Computed values

Crystal	Space group	Functional	Result
MgBe3Po4	P-43m	DFT-r2SCAN	unit-cell volume 224.9 Å³; number of formula units Z 1
ordered In₀.₅Ga₀.₅Se	R3m, No. 160	PBEsol+D3(BJ)	unit-cell volume (hexagonal axes, 12 atoms) 299.8 Å³
MnFeGe	Pnma, No. 62	DFT-r2SCAN	unit-cell volume (12 atoms) 159.8 Å³
Sc₂ZrPt₃	Immm, No. 71	DFT-r2SCAN	unit-cell volume 225.2 Å³; number of formula units Z 2; volume per atom 18.77 Å³